Computed values

Calculations on beta-silicon carbide with r²SCAN yield a one-dimensional √⟨u²⟩ for C at 0 K of 4.7 pm, a one-dimensional √⟨u²⟩ for C at 300 K of 5.4 pm, a one-dimensional √⟨u²⟩ for Si at 0 K of 3.9 pm and a one-dimensional √⟨u²⟩ for Si at 300 K of 4.9 pm.